DFT results

compound, space group, method, magnetic moment [μB per atom]
NaSr2IO6, P21/c, DFT-r2SCAN, 0.00
HfMn, Pm-3m, DFT-PBE, 0.38